{"formula": "Ti6CoGa2", "sg": "P-62m", "xc": "DFT (PBE)", "cell volume V [Å³]": 144.3, "number of atoms in the cell": 9}
{"formula": "LuTaO4 (lutetium tantalate)", "sg": "Cmmm, orthorhombic", "xc": "DFT (PBEsol)", "cell volume V (12 atoms) [Å³]": 153.0}
{"formula": "Sc2HfZrTi4Sb4", "sg": "Amm2, orthorhombic", "xc": "optB88-vdW", "cell volume V [Å³]": 501.7, "number of atoms in the cell": 24}
{"formula": "Zr8Co2NiPt", "sg": "P422, tetragonal", "xc": "MS-PBEl", "cell volume V [Å³]": 224.4, "number of atoms in the cell": 12, "volume per atom [Å³]": 18.70}
{"formula": "MgFeO2", "sg": "R-3m, rhombohedral", "xc": "DFT (PBEsol)", "cell volume V (hexagonal axes, 12 atoms) [Å³]": 113.6}
{"formula": "GeSe2", "sg": "C2/c", "xc": "r2SCAN+rVV10", "cell volume V [Å³]": 348.1, "number of formula units Z": 4, "volume per atom [Å³]": 29.01}
{"formula": "Fr2PIBr4", "sg": "I4mm, tetragonal", "xc": "r2SCAN meta-GGA", "cell volume V [Å³]": 685.3, "number of atoms in the cell": 16}
{"formula": "c-zirconium(IV) nitride", "sg": "I-43d, cubic", "xc": "DFT (PBEsol)", "cell volume V [Å³]": 301.1, "number of formula units Z": 4}
{"formula": "Cd3HgS4", "sg": "P-43m, cubic", "xc": "DFT (PBEsol)", "cell volume V [Å³]": 199.9, "number of atoms in the cell": 8, "volume per atom [Å³]": 24.98}
{"formula": "Y4CoAt5", "sg": "C2/m", "xc": "r2SCAN+rVV10", "cell volume V [Å³]": 695.6, "number of atoms in the cell": 20}
{"formula": "CrPd2Ag", "sg": "P4/mmm, tetragonal", "xc": "r2SCAN meta-GGA", "cell volume V [Å³]": 61.66, "number of formula units Z": 1}
{"formula": "Ni2SiGe", "sg": "Fm-3m, cubic", "xc": "DFT-LDA", "cell volume V (16 atoms) [Å³]": 184.0, "volume per atom [Å³]": 11.50}